Calculated properties

HSE06 gives B in place of Al or Ga at the interface of Al0.25Ga0.75N on GaN(0001) (2.85×10¹⁴ per cm²) an energy relative to the main interface site (in place of Ga, in the interior of GaN) of 0.08 eV, an energy relative to the main interface site (in place of Ga, in the first atomic layer of GaN) of 0.01 eV, an energy relative to the main interface site (in place of Al, in the second atomic layer of Al0.25Ga0.75N) of 0.00 eV and an energy relative to the main interface site (in place of Al, in the interior of Al0.25Ga0.75N) of -0.05 eV.

r²SCAN gives Sn_Si at the PtSi(110)/Si(111) interface (1.3×10¹⁴ cm⁻²) (remark: an idealized interface; this method failed its lab check) an energy relative to the main interface site (in place of Si, in the interior of Si) of 0.91 eV, an energy relative to the main interface site (in place of Si, in the sixth atomic layer of Si) of 0.87 eV, an energy relative to the main interface site (in place of Si, in the third atomic layer of Si) of 0.73 eV, an energy relative to the main interface site (in place of Si, in the first atomic layer of Si) of 0.49 eV, an energy relative to the main interface site (in place of Si, in the first atomic layer of PtSi) of 0.00 eV and an energy relative to the main interface site (in place of Si, in the interior of PtSi) of 1.16 eV.

r²SCAN gives Co_Ti substitutional defect at the Si0.5Ge0.5(001)/C49-TiSi2(010) interface (1.62×10¹⁴ cm⁻²) (remark: another sort of site lies lower; an idealized interface; this method failed its lab check) an energy relative to the main interface site (in place of Ge, in the interior of Si0.5Ge0.5) of 2.31 eV, an energy relative to the main interface site (in place of Si, in the interior of Si0.5Ge0.5) of 2.34 eV, an energy relative to the main interface site (in place of Ti, in the second atomic layer of C49-TiSi2) of 0.00 eV, an energy relative to the main interface site (in place of Ti, in the interior of C49-TiSi2) of 1.70 eV and an energy relative to the main interface site (as an interstitial, in the interior of C49-TiSi2) of 0.63 eV.

r²SCAN gives Pt-for-Au substitution at the interface of an Au(001) film on β-phase Ga2O3(100) (2.83×10¹⁴ cm⁻²) (remark: an idealized interface; this method failed its lab check on Si and Ge) an energy relative to the main interface site (in place of Au, in the first atomic layer of Au) of 0.44 eV, an energy relative to the main interface site (in place of Au, in the second atomic layer of Au) of 0.00 eV and an energy relative to the main interface site (in place of Au, in the interior of Au) of -0.07 eV.

r²SCAN gives Pt_Ti substitutional defect at the interface between TiGe2(010) and Ge(001) (1.24×10¹⁴ cm⁻²) (remark: another sort of site lies lower; the contact is strongly strained; an idealized interface; this method failed its lab check) an energy relative to the main interface site (in place of Ge, in the interior of Ge) of 1.85 eV, an energy relative to the main interface site (as an interstitial, in the interface) of -0.11 eV, an energy relative to the main interface site (in place of Ti, in the first atomic layer of TiGe2) of 0.00 eV, an energy relative to the main interface site (in place of Ti, in the second atomic layer of TiGe2) of 0.54 eV, an energy relative to the main interface site (in place of Ti, in the third atomic layer of TiGe2) of 0.63 eV and an energy relative to the main interface site (in place of Ge, in the interior of TiGe2) of 1.05 eV.

HSE06 gives Br as an interstitial at the interface of GaAs on Ge(110) (1.46×10¹⁴ per cm²) (remark: another sort of site lies lower) an energy relative to the main interface site (as an interstitial, in the interior of Ge) of 0.33 eV, an energy relative to the main interface site (in place of Ge, in the first atomic layer of Ge) of -0.18 eV and an energy relative to the main interface site (as an interstitial, in the interface) of 0.00 eV.